According to r²SCAN+rVV10, (C<sub>2</sub>H<sub>6</sub>OS)(CHBr<sub>3</sub>) (Cc) has an energy offset between the first and second valence bands of 0.01 eV.

At the r²SCAN+rVV10 level, Au(001) on VSi-ended V3Si(001) (A15 structure) shows an ideal work of separation of 3.33 J/m², an interfacial work of adhesion (bounded above by 2γ of the metal) of 2.79 J/m², an angle of contact of 0 deg and an equilibrium interfacial distance d<sub>0</sub> of 2.06 Å.